Simulation summary

Formula, Space group, Functional, Volume of the unit cell (22 atoms) [Å³]
ordered Ta2.5Nb2.5N6, P321, DFT (PBEsol), 239.5